First-principles data

According to r²SCAN, Y₂CoRu₃ (R3̄m) has a cell volume V (hexagonal axes) of 308.7 Å³ and a number of atoms in the cell of 18.